{"compound": "NaBi", "space_group": "P4/mmm", "method": "r2SCAN+rVV10", "nearest-neighbour Bi–Bi distance [Å]": 3.39, "nearest-neighbour Na–Na distance [Å]": 3.39}
{"compound": "ScZr2Ir", "space_group": "Immm, No. 71", "method": "DFT (r2SCAN)", "Zr–Ir nearest-neighbor distance [Å]": 2.73, "Sc–Ir nearest-neighbor distance [Å]": 2.96}
{"compound": "Ba2CaMg", "space_group": "P4/mmm, No. 123", "method": "DFT (r2SCAN)", "Ba–Mg nearest-neighbor distance [Å]": 3.75, "Ba–Ca nearest-neighbor distance [Å]": 4.25}
{"compound": "Mg2Pd3Al9", "space_group": "C2/c, No. 15", "method": "DFT (r2SCAN)", "Pd–Al nearest-neighbor distance [Å]": 2.50, "Mg–Al nearest-neighbor distance [Å]": 2.89}
{"compound": "MnSiS4", "space_group": "C2/m, No. 12", "method": "r2SCAN+rVV10", "Si–S nearest-neighbor distance [Å]": 2.29, "Mn–S nearest-neighbor distance [Å]": 2.33}
{"compound": "K3La2BiTe6", "space_group": "C2/m, No. 12", "method": "r2SCAN+rVV10", "Bi–Te nearest-neighbor distance [Å]": 3.17, "La–Te nearest-neighbor distance [Å]": 3.23, "K–Te nearest-neighbor distance [Å]": 3.50}
{"compound": "CrSeBr", "space_group": "Pmmn", "method": "r2SCAN+rVV10", "Cr–Br nearest-neighbor distance [Å]": 2.51, "Cr–Se nearest-neighbor distance [Å]": 2.51}
{"compound": "Fe(O2)F2", "space_group": "P-1", "method": "r2SCAN+U+rVV10", "nearest-neighbour O–O distance [Å]": 1.21, "Fe–F nearest-neighbor distance [Å]": 2.01}
{"compound": "Ca3Fe5Sn3O16", "space_group": "Pm, No. 6", "method": "r2SCAN+U", "Fe–O nearest-neighbor distance [Å]": 1.97, "Sn–O nearest-neighbor distance [Å]": 2.02, "Ca–O nearest-neighbor distance [Å]": 2.35}
{"compound": "Sr2Pd3InSb4", "space_group": "P-4m2, No. 115", "method": "r2SCAN+rVV10", "Pd–Sb nearest-neighbor distance [Å]": 2.63, "In–Sb nearest-neighbor distance [Å]": 2.86, "Sr–Sb nearest-neighbor distance [Å]": 3.48}
{"compound": "Cs2Tl2MgBr6", "space_group": "C2/m, No. 12", "method": "r2SCAN+rVV10", "Mg–Br nearest-neighbor distance [Å]": 2.67, "Tl–Br nearest-neighbor distance [Å]": 3.17, "Cs–Br nearest-neighbor distance [Å]": 3.53}
{"compound": "C14H15N3O5S2", "space_group": "P1, No. 1", "method": "r2SCAN+rVV10", "H–N nearest-neighbor distance [Å]": 1.01, "C–H nearest-neighbor distance [Å]": 1.08, "O–N nearest-neighbor distance [Å]": 1.23, "C–N nearest-neighbor distance [Å]": 1.32, "nearest-neighbour C–C distance [Å]": 1.38, "O–S nearest-neighbor distance [Å]": 1.45}
{"compound": "Rb5PdO2I", "space_group": "P4/mmm", "method": "r2SCAN+rVV10", "Pd–O nearest-neighbor distance [Å]": 2.07, "Rb–O nearest-neighbor distance [Å]": 2.66, "Rb–I nearest-neighbor distance [Å]": 3.92}
{"compound": "CuAg4Au5", "space_group": "P4/mmm, No. 123", "method": "DFT (r2SCAN)", "Cu–Au nearest-neighbor distance [Å]": 2.68, "nearest-neighbour Ag–Ag distance [Å]": 2.89, "nearest-neighbour Au–Au distance [Å]": 2.89}
{"compound": "AgPO2F2", "space_group": "C2/c, No. 15", "method": "DFT (r2SCAN)", "P–O nearest-neighbor distance [Å]": 1.49, "P–F nearest-neighbor distance [Å]": 1.54, "Ag–O nearest-neighbor distance [Å]": 2.32}
{"compound": "CrTe2I", "space_group": "C2/m, No. 12", "method": "r2SCAN+rVV10", "Cr–Te nearest-neighbor distance [Å]": 2.69, "Cr–I nearest-neighbor distance [Å]": 2.81}
{"compound": "KLaPo2", "space_group": "R-3m, No. 166", "method": "r2SCAN+rVV10", "La–Po nearest-neighbor distance [Å]": 3.31, "K–Po nearest-neighbor distance [Å]": 3.58}
{"compound": "Zr2TiIr9", "space_group": "P4/mmm, No. 123", "method": "DFT (r2SCAN)", "nearest-neighbour Ir–Ir distance [Å]": 2.71, "Ti–Ir nearest-neighbor distance [Å]": 2.71, "Zr–Ir nearest-neighbor distance [Å]": 2.77}
{"compound": "Cs3Ac3PuO8", "space_group": "R-3m, No. 166", "method": "r2SCAN+U", "Pu–O nearest-neighbor distance [Å]": 2.28, "Ac–O nearest-neighbor distance [Å]": 2.51, "Cs–O nearest-neighbor distance [Å]": 3.17}
{"compound": "strontium hexafluorosilicate", "space_group": "Fm-3m, No. 225", "method": "DFT (r2SCAN)", "Si–F nearest-neighbor distance [Å]": 1.69, "Sr–F nearest-neighbor distance [Å]": 2.41}
{"compound": "theta-Fe4Al13", "space_group": "C2/m, No. 12", "method": "DFT (r2SCAN)", "Fe–Al nearest-neighbor distance [Å]": 2.36}
{"compound": "Ti2PdZn3", "space_group": "Fmmm", "method": "DFT (r2SCAN)", "nearest-neighbour Zn–Zn distance [Å]": 2.47, "Pd–Zn nearest-neighbor distance [Å]": 2.54, "nearest-neighbour Ti–Ti distance [Å]": 2.62}
{"compound": "CsBiSiS4", "space_group": "P21/c, No. 14", "method": "r2SCAN+rVV10", "Si–S nearest-neighbor distance [Å]": 2.11, "Bi–S nearest-neighbor distance [Å]": 2.76, "Cs–S nearest-neighbor distance [Å]": 3.44}
{"compound": "TaVNiIr", "space_group": "Pmmm, No. 47", "method": "DFT (r2SCAN)", "Ta–Ni nearest-neighbor distance [Å]": 2.69, "V–Ir nearest-neighbor distance [Å]": 2.69}
{"compound": "ScMgPd4In2", "space_group": "R-3m, No. 166", "method": "DFT (r2SCAN)", "Sc–Pd nearest-neighbor distance [Å]": 2.76, "Mg–Pd nearest-neighbor distance [Å]": 2.78, "Pd–In nearest-neighbor distance [Å]": 2.79}
{"compound": "TbTmO2(OH)2", "space_group": "Pm", "method": "DFT (r2SCAN)", "O–H nearest-neighbor distance [Å]": 0.96, "Tm–O nearest-neighbor distance [Å]": 2.23, "Tb–O nearest-neighbor distance [Å]": 2.27}
{"compound": "Hf2Rh2Sn", "space_group": "P4/mbm, No. 127", "method": "DFT (r2SCAN)", "Hf–Rh nearest-neighbor distance [Å]": 2.72, "Rh–Sn nearest-neighbor distance [Å]": 2.96}
{"compound": "Eu2P3N7", "space_group": "P-421m, No. 113", "method": "DFT (r2SCAN)", "P–N nearest-neighbor distance [Å]": 1.58, "Eu–N nearest-neighbor distance [Å]": 2.37}
{"compound": "Cs3Ag2PdCl9", "space_group": "P-3m1, No. 164", "method": "r2SCAN+rVV10", "Pd–Cl nearest-neighbor distance [Å]": 2.41, "Ag–Cl nearest-neighbor distance [Å]": 2.57, "Cs–Cl nearest-neighbor distance [Å]": 3.53}
{"compound": "MgPdCm2O6", "space_group": "P21/c", "method": "DFT (r2SCAN)", "Pd–O nearest-neighbor distance [Å]": 2.00, "Mg–O nearest-neighbor distance [Å]": 2.05, "minimum Cm–O interatomic distance [Å]": 2.32}
{"compound": "Mg3Pt4Cu", "space_group": "P4/mmm, No. 123", "method": "DFT (r2SCAN)", "Mg–Pt nearest-neighbor distance [Å]": 2.69, "Pt–Cu nearest-neighbor distance [Å]": 2.69}
{"compound": "Y3Mg2Pd4", "space_group": "C2/m, No. 12", "method": "DFT (r2SCAN)", "Mg–Pd nearest-neighbor distance [Å]": 2.65, "Y–Pd nearest-neighbor distance [Å]": 2.83}